Within GGA-PBE, HfZrTi2O8 [Pm] is found to have a volume of the unit cell of 227.9 Å³ and a number of formula units Z of 1.
La326 (La₃Ni₂O₆) [I4/mmm, No. 139] was studied in HSEsol, where its volume of the unit cell (22 atoms) equals 292.4 Å³.
Within PET-OMat-S (machine-learned potential), Sn₃Ag₂Au₄ [C2/m, No. 12] is found to have a volume of the unit cell of 378.7 Å³ and a number of atoms in the cell of 18.
Ga₂CuAuTe₂Se₂ [C2, No. 5] was studied in HISS, where its volume of the unit cell (16 atoms) equals 408.3 Å³.
Within GGA-PBEsol, HgPbO3 [R-3] is found to have a volume of the unit cell (hexagonal axes) of 434.6 Å³, a number of atoms in the cell of 30 and a volume per atom of 14.49 Å³.
Within r²SCAN, Al₄AgBa₂Si₃ [P4̄m2, No. 115] is found to have a volume of the unit cell (Z = 1) of 220.6 Å³.
Within EAM (force field), WTa [Pm3̄m, No. 221] is found to have a volume of the unit cell (Z = 1) of 33.54 Å³.
Within GGA-PBEsol, InB₄N₃P₂ [Imm2, No. 44] is found to have a volume of the unit cell of 198.7 Å³ and a number of atoms in the cell of 20.
Within PET-MAD-S 1.6 (machine-learned potential), Al₄Ti₂Hf [I4/mmm, No. 139] is found to have a volume of the unit cell (14 atoms) of 235.9 Å³ and a volume per atom of 16.85 Å³.
Within PET-OMAD-S (machine-learned potential), CuRh₂Mg₃ [P4/mmm, No. 123] is found to have a volume of the unit cell of 88.45 Å³ and a number of formula units Z of 1.
Within LAK, LaSbS₂Br₂ [P2₁/c, No. 14] is found to have a volume of the unit cell of 1468 Å³ and a number of formula units Z of 8.
Within GGA-PBE, cubic perovskite lead metastannate [Pm3̄m, No. 221] is found to have a volume of the unit cell (Z = 1) of 69.74 Å³.